Simulation summary

Task: estimate the r2SCAN meta-GGA result for the francium mercury fluoride FrHg3F9 (No. 191).
Answer: unscreened Drude plasma energy 2.81 eV, lowest of the three principal unscreened plasma energies 2.42 eV, energy of the lowest-lying plasmon 2.31 eV, width Δ(ħω) of the transparency band above the plasmon 2.42 eV, solar absorptance of an opaque sample 52 % and T_lum (film thickness 10 nm) 96 %

Q: What does r2SCAN meta-GGA give for SrZnIn4 intermetallic (No. 63)?
A: The unscreened Drude plasma energy is 5.05 eV, the lowest of the three principal unscreened plasma energies is 4.60 eV, the energy of the lowest-lying plasmon is 11.02 eV, the −Re(ε)/Im(ε) at a wavelength of 633 nm is 0.83, the solar absorptance of an opaque sample is 24 % and the T_lum (film thickness 10 nm) is 17 %.